Simulation summary

Within self-consistent phonons (a learned potential corrected by r2SCAN+rVV10, on DFT's structure as the potential relaxed it when warm), K2TlAsS3 (space group Cm) (temperature: 300) is found to have a vibrational free energy F_vib at T = 300 K (SCPH, r²SCAN-corrected ML potential) of -40.7 meV/atom, a vibrational entropy at 300 K from SCPH with an r2SCAN-corrected machine-learning potential of 276.5 J/(mol K) and an onset temperature of phonon stability (SCPH, ML potential corrected to r²SCAN) of 0.0 K. K2AgCuO4 (space group Amm2) (temperature: 300) was studied in PET-MAD, anharmonic (SCPH), at 300 K, on a structure that the potential relaxed and DFT didn't, where its V(300 K) from SCPH with an ML potential equals 18.75 A^3/atom and its SCPH vibrational entropy S_vib at 300 K (MLIP) equals 204.0 J/(mol K). Within a learned potential, harmonic, on a structure that the potential relaxed and DFT didn't, CaMgGe (space group Pnma) (element: Ge) is found to have an upper-to-lower edge frequency ratio of the lowest phonon band gap (machine-learning potential, 1 if no gap) of 1, an EZP (ML potential) of 32.2 meV/atom, a S_vib (298 K, MLIP) of 95.4 J/(mol K), an average vibrational frequency of Ge from a machine-learning potential of 136 cm⁻¹ and an rms displacement of Ge along one axis at 298 K from a machine-learned potential of 0.088 Å. Within DFT-PBEsol, AgGaTe2 (space group I-42d) is found to have a minimum optical phonon frequency ω_min at the Γ point (imaginary modes negative) of 31.62 cm⁻¹, an isotropically averaged linear thermal expansion coefficient (TEC) at 300 K of 6.672 ppm/K, a thermodynamic Grüneisen parameter γth at 300 K of 0.732, a Cp (300 K) of 97.00 J/(mol K) and an entropy at 298.15 K of 177.36 J/(mol K). When it is measured, the linear thermal expansion coefficient is 9.12 10⁻⁶/K (chalcopyrite, 301 K, average over axes, X-ray powder diffraction) and the standard entropy is 186.8 J/(mol K) (298 K, EMF). BaCd2P2 (space group P-3m1) was studied in PET-OMAD-S (machine-learned potential), where its entropy at 298.15 K equals 191.05 J/(mol K). Within PBEsol, harmonic, at constant volume, BaSmCu2O5 (space group P4/mmm) is found to have a harmonic Cv(298 K) from PBEsol of 191.7 J/(mol K). Within r2SCAN, harmonic, La3Al (space group Pm-3m) is found to have an upper bound over lower bound of the lowest forbidden phonon frequency range (DFT-r2SCAN, 1 if there is none) of 1.38, a zero-point energy (r2SCAN) of 16.0 meV/atom, a phonon entropy at 298 K calculated with r2SCAN of 206.0 J/(mol K) and a harmonic heat capacity CV at 298 K (r2SCAN) of 98.0 J/(mol K). Al3PSb2 (space group I-4m2) was studied in PET-OMAD-S (machine-learned potential), where its minimum optical phonon frequency ω_min at the Γ point (imaginary modes negative) equals 60.60 cm⁻¹, its isotropically averaged linear thermal expansion coefficient (TEC) at 300 K equals 4.151 ppm/K, its thermodynamic Grüneisen parameter γth at 300 K equals 0.523, its Cp (300 K) equals 133.68 J/(mol K) and its entropy at 298.15 K equals 177.72 J/(mol K).